Computed values

r²SCAN predicts that Eu3Ni6Si2 in Im-3m has a density of states at the Fermi energy of 0.63 per eV per atom.
r²SCAN predicts that KMg4As3 in R-3m has a volume per atom of 25.0 Å³/atom.
r²SCAN+U predicts that Sr₂FeHfO₆ in Fm3̄m has a n(Fe 3d) per atom summed over filled states of 5.6, an E_F-referenced center of mass of the occupied Fe 3d partial DOS of -6.07 eV, a n(Hf 5d) per atom summed over filled states of 1.9, an E_F-referenced center of mass of the occupied Hf 5d partial DOS of -3.70 eV, a n(O 2p) per atom summed over filled states of 5.1 and an E_F-referenced center of mass of the occupied O 2p partial DOS of -2.68 eV.
LDA predicts that TiAl₂Si in I4/mmm (constrained to the ZrAl₂Si lattice) has a D(E) averaged from about 0.2 eV below to about 0.2 eV above E_F of 0.524 states/eV per atom and a mean Fermi velocity ⟨v_F⟩ of 3.744 10⁵ m/s.
r²SCAN+U predicts that MoO₃ in R3c (gap: G0W0, wavelength: 193, thickness: 500) has a calculated E_P at the smallest direct gap of 0.02 eV.
r²SCAN predicts that Y₅Mg₄Ru₄ in I4/m has an Y 4d contribution to N(E_F) in states per eV per Y atom of 0.37 and a Ru 4d contribution to N(E_F) in states per eV per Ru atom of 0.42.
r²SCAN gives BaZn₂AlGe in Imm2 (remark: metallic, and in good metals electrons carry most of the heat) a Wiedemann–Franz electronic thermal conductivity at room temperature of 25 W/(m K), a Pugh ratio (K/G) of 1.40, a v_l of 4.43 km/s, a transverse sound velocity of 2.68 km/s, an average elastic wave velocity v_m of 2.97 km/s, a T_Debye of 316 K and an amorphous limit of the lattice thermal conductivity of 0.70 W/(m K).
r²SCAN gives HfZr2Ni2 in P4/mbm a Hf-site V_zz of 13.5 ×10²¹ V/m², an asymmetry parameter of the electric field gradient at Hf of 0.00, a magnitude of C_Q(Hf) of 1098 MHz, a highest pure quadrupole resonance frequency of hafnium of 235 MHz, a Zr-site V_zz of 2.98 ×10²¹ V/m² and an asymmetry parameter of the electric field gradient at Zr of 0.43.